Calculated properties

We ran r2SCAN meta-GGA on tetragonal Ni1 P1 Zr4 in P4/mcc (remark: metallic, and in good metals electrons carry most of the heat) and found that its electronic thermal conductivity LσT at 300 K (Wiedemann–Franz) is 8.2 W/m·K, its ratio of bulk to shear moduli (K/G) is 2.53, its P-wave velocity VP is 5.44 km s⁻¹, its sound velocity vT (shear mode) is 2.77 km s⁻¹, its average acoustic velocity is 3.10 km s⁻¹, its Debye temperature TD is 349 K and its glass limit of κ_lat is 0.87 W/m·K.